Task: estimate the r2SCAN result for a neutral Zn vacancy in CdZn3Se3Te (space group R3m) (32-atom cell, from the pure elements).
Answer: defect formation energy 3.23 eV

Q: What does PET-OMAD-S (machine-learned potential) give for Ta3WAl12 (space group Immm)?
A: The average volume per atom is 15.4 A^3/atom.

Task: estimate the r2SCAN+rVV10 result for beryllium telluride (space group P4$_2$/mnm).
Answer: E$_f$ -0.38 eV/atom

Q: What does optPBE-vdW give for the NiPt$_4$Fe$_5$ (110) surface (space group Pmmm) (thickness t = 8.6 Å)?
A: The magnetic moment per atom is 1.66 μ_B/atom.

Task: estimate the r2SCAN result for LaRhB$_2$O$_6$ (space group R$\bar{3}$).
Answer: electronic contribution to the dielectric constant 4.35, lattice contribution to the permittivity ε$_{latt}$ 8.76, refractive index 2.09, optical anisotropy Δn 0.195, sub-bandgap reflectance 0.124 and α$_{el}$ 14.3 Å³ per formula unit

Q: What does r2SCAN+rVV10 with HSE06 band edges give for the point defect Bi$_\text{I}$ in BiSr$_4$I$_5$ (space group C2/m) (Wyckoff 2c, x = 0, y = 0, z = 0.5, in the chemical potential limit that most favors the defect)?
A: The defect formation energy at the valence band maximum (q = +2) is 2.17 eV, the defect formation energy at the valence band maximum (q = +1) is 1.58 eV, the defect formation energy at the valence band maximum (q = 0) is 1.64 eV, the defect formation energy at the valence band maximum (q = -1) is 2.25 eV and the defect formation energy at the valence band maximum (q = -2) is 3.87 eV.

Q: What does AM05 give for GaAl$_3$La$_4$O$_{12}$ (space group P$\bar{1}$) (remark: doubtful: it includes the strain energy of another functional's geometry)?
A: The excess enthalpy over a mechanical mixture of Pnma LaGaO$_3$ and Pnma LaAlO$_3$ is 4.883 meV per atom.

Task: estimate the r2SCAN result for CuPt$_2$Pd$_5$ (space group Immm).
Answer: L* 89, a* 0.00, yellowness (b*) 4 and C*$_{ab}$ 4

Task: estimate the r2SCAN result for ScZr3 (space group P63/mmc).
Answer: ω$_p$ 3.13 eV, v$_F$,rms 3.49 ×10⁵ m/s, ρ·λ 19.3 ×10⁻¹⁶ Ω m², ħω_p,min 3.09 eV, largest intraband plasma frequency 3.20 eV and product of resistivity and electron mean free path along the most favourable axis 16.4 ×10⁻¹⁶ Ω m²

Q: What does r2SCAN+rVV10 give for V$_2$TiHf$_2$S$_{10}$ (space group P$\bar{3}$m1)?
A: The a is 3.462 Å and the c-axis length is 28.65 Å.

Task: estimate the r2SCAN+U result for PtNiCaO$_4$ (space group Imma).
Answer: largest sphere-integrated spin magnetic moment 1.69 μ_B and energy difference E$_{non}$-AM − E$_{AM}$ between the most stable non-altermagnetic and altermagnetic orders -6.2 meV per magnetic atom

Q: What does r2SCAN give for LaY2Ag (space group P4/mmm)?
A: The magnetic moment per atom is 0.00 μ_B/atom.

Q: What does r2SCAN+U+rVV10 give for CuCs$_4$Sb$_2$Br$_{12}$ (space group C2/m)?
A: The 5p orbital population per Cs atom (occupied states) is 6.0, the DOS-weighted average of E − E$_F$ over occupied Cs 5p states is -7.65 eV, the 3d orbital population per Cu atom (occupied states) is 9.7, the DOS-weighted average of E − E$_F$ over occupied Cu 3d states is -2.67 eV, the 5s orbital population per Sb atom (occupied states) is 1.9 and the DOS-weighted average of E − E$_F$ over occupied Sb 5s states is -8.34 eV.

Task: estimate the MACE-MPA-0 (machine-learned potential) result for InAg$_2$BSe$_4$ (space group I$\bar{4}$).
Answer: average volume per atom 24.3 A^3/atom

Q: What does r2SCAN+rVV10 give for rhombohedral KDyS$_2$ (10$\bar{1}$4) covered by orthorhombic BaTiO$_3$ (010)?
A: The work of separation (WoS) is 0.97 J m⁻², the minimum interfacial distance is 2.20 Å and the interfacial dipole shift is -0.67 eV.

Task: estimate the r2SCAN result for ABW-type AlCsSiO$_4$.
Answer: highest polar LO phonon frequency 1163 cm^-1

Q: What does r2SCAN+rVV10 give for the GaSr$_3$P$_3$ (201) surface (space group Cmce) (Sr-terminated, with P, P, Sr and Ga beneath, from the bulk band edges)?
A: The valence band maximum below the vacuum level is 3.96 eV.

Q: What does GLLB-SC give for CdZnMg$_2$Se$_4$ (space group Cm) ((010) plane strained biaxially by +1%)?
A: The calculated minimum direct band gap is 2.909 eV.

Task: estimate the r2SCAN result for RbTlMgF4 (space group I4mm) (at 300 K).
Answer: cubic anharmonic force as a percentage of the harmonic force at classical thermal displacements 20, four-phonon share of heat-carrying phonon scattering in per cent 23 and Wigner coherence term as a percentage of total κ$_L$ 17

Task: estimate the r2SCAN result for ScLaGe$_2$O$_7$ (space group C2).
Answer: calculated E$_g$ of the non-polar reference phase 1.93 eV

Q: What does r2SCAN give for BiAgF$_4$ (space group P4/mmm)?
A: The calculated energy band gap is 2.41 eV.

Task: estimate the r2SCAN and r2SCAN+rVV10 result for chalcopyrite SnMgSb$_2$.
Answer: electronic contribution to the dielectric constant 11.9, lattice contribution to the permittivity ε$_{latt}$ 1.71, refractive index 3.45, optical anisotropy Δn 0.114, sub-bandgap reflectance 0.303 and α$_{el}$ 25.7 Å³ per formula unit

Task: estimate the PBE0 result for a nearest-neighbor P$_\text{Si}$–H$_\text{i}$ pair in zircon (ZrSiO$_4$).
Answer: pair binding energy ((P$_\text{Si}$-H$_\text{i}$)$^{+2}$ from P$_\text{Si}^{+1}$ + H$_\text{i}^{+1}$, energy released on pairing) -0.34 eV, pair binding energy ((P$_\text{Si}$-H$_\text{i}$)$^{0}$ from P$_\text{Si}^{+1}$ + H$_\text{i}^{-1}$, energy released on pairing) 0.57 eV and pair binding energy ((P$_\text{Si}$-H$_\text{i}$)$^{-2}$ from P$_\text{Si}^{-1}$ + H$_\text{i}^{-1}$, energy released on pairing) 0.15 eV

Q: What does LDA give for Sc$_4$InN$_5$ (space group I4/m) (remark: doubtful: it includes the strain energy of another functional's geometry)?
A: The E$_f$ is -1.84 eV/atom.